r²SCAN gives BaSi4O9 (space group P-6c2, no. 188) a vibrational entropy (50 K) of 14 J/(mol K), a vibrational entropy (100 K) of 49 J/(mol K), a vibrational entropy (200 K) of 129 J/(mol K), a vibrational entropy (298 K) of 203 J/(mol K), a vibrational entropy (600 K) of 385 J/(mol K) and a vibrational entropy (1000 K) of 546 J/(mol K).

r²SCAN predicts that PdMgSr3O6 (space group R-3c, no. 167) has an isochoric heat capacity (50 K) of 33 J/(mol K), an isochoric heat capacity (100 K) of 99 J/(mol K), an isochoric heat capacity (200 K) of 185 J/(mol K), an isochoric heat capacity (298 K) of 223 J/(mol K), an isochoric heat capacity (600 K) of 260 J/(mol K) and an isochoric heat capacity (1000 K) of 268 J/(mol K).